compound, space group, functional, remark, result
Bi3 In1 S1 Te5, Cm, optB88-vdW, -, unit cell volume (20 atoms) 712.3 Å³; volume per atom 35.61 Å³
I5 In1 K2, C2, mBEEF, -, unit cell volume (16 atoms) 817.9 Å³
Ba2CdSnH8, P4mm, PBE+D3(BJ), -, unit cell volume 170.1 Å³; number of formula units Z 1
Ni4Mo3WS16, C2, r2SCAN, -, unit cell volume 789.9 Å³; number of atoms in the cell 48
Al1 C1 Cr1 Nb1, P6_3mc, LDA, -, unit cell volume (8 atoms) 98.94 Å³; volume per atom 12.37 Å³
H1 I2 Na1, I4/mcm, SevenNet-0 (machine-learned potential), -, unit cell volume (Z = 4) 498.7 Å³
HfTi3O8, Pm, r2SCAN, -, unit cell volume 209.8 Å³; number of formula units Z 1; volume per atom 17.48 Å³
CsNaF2, P4/mmm, PBEsol, -, unit cell volume 86.65 Å³; number of atoms in the cell 4
MnCo4ZnGe2, P4/mmm, r2SCAN, -, unit cell volume 92.16 Å³; number of formula units Z 1; volume per atom 11.52 Å³
Ag1 In1 Sn1, Ima2, HSE06, -, unit cell volume (Z = 4) 277.1 Å³; volume per atom 23.09 Å³
hcp Al, P6_3/mmc, PET-OMAD-S (machine-learned potential), -, unit cell volume (2 atoms) 32.57 Å³
Cr1 Li1 Mn2 O4, Imma, r²SCAN+U, -, unit cell volume 310.7 Å³; number of formula units Z 4
In4 S5 Se1, Pmmn, r²SCANh, -, unit cell volume 491.8 Å³; number of formula units Z 2
LaYO3, P-3m1, r²SCAN+D3(BJ)-ATM, -, unit cell volume (Z = 2) 148.8 Å³
Ba3 Hf4 O11, Cmmm, PBE, -, unit cell volume 528.1 Å³; number of formula units Z 2; volume per atom 14.67 Å³
Au1 Ba2 Ni1 Sb2, P-6m2, PBEsol, -, unit cell volume (6 atoms) 172.8 Å³; volume per atom 28.81 Å³
Nb5 S1 V4, Amm2, r2SCAN, -, unit cell volume (20 atoms) 319.2 Å³; volume per atom 15.96 Å³
Ag1 Hf1 Li1 Se3, P2_1/m, r2SCAN, -, unit cell volume (Z = 2) 275.2 Å³
Al1 Ga2 P3, P3m1, PBEsol+D3(BJ), -, unit cell volume 120.6 Å³; number of atoms in the cell 6; volume per atom 20.10 Å³
Ca2 K1 Pb2 Rb3, Pm, MS0, -, unit cell volume 426.2 Å³; number of formula units Z 1
In2 Pb1 Rh2, P-3m1, r2SCAN, -, unit cell volume (Z = 1) 99.90 Å³
Ga1 In1 S3, R3m, r²SCAN+rVV10, -, "unit cell volume (hexagonal axes, Z = 3) 329.5 Å³"
In1 N1 Ti3, Pm-3m, PBEsol, -, unit cell volume 71.51 Å³; number of formula units Z 1
Al1 C1 Hf1 Ta1, P-3m1, PBEsol, -, unit cell volume 121.3 Å³; number of atoms in the cell 8
Cu2 Li1, Immm, r2SCAN, -, unit cell volume 71.04 Å³; number of formula units Z 2; volume per atom 11.84 Å³
O5 P1 V1, P4/nmm, PET-OMat-S+D3(BJ) (machine-learned potential), -, unit cell volume (14 atoms) 165.5 Å³; volume per atom 11.82 Å³
Cd1 O4 Sn1 Zn1, Imma, MACE-MPA-0 (machine-learned potential), -, unit cell volume (Z = 4) 373.0 Å³
P2 Pb1 Rb4 Se8, Ibam, r²SCAN+rVV10, -, unit cell volume (Z = 4) 1841 Å³; volume per atom 30.69 Å³
Pb1 Se8 Ta2 Ti1, Cm, PBE, -, unit cell volume (Z = 2) 674.2 Å³
Fe1 K1 O6 Pb2, R3, HSE06, not the ground state; doubtful: it relaxed to a cell whose proportions differ from the given one's by over 8%, unit cell volume (hexagonal axes) 479.2 Å³; number of atoms in the cell 30
LaPS4, Pnnm, r²SCAN+rVV10, -, unit cell volume 583.7 Å³; number of atoms in the cell 24
cubic CaSnO3, -, PET-MAD-S 1.6 (machine-learned potential), -, unit cell volume 64.89 Å³; number of atoms in the cell 5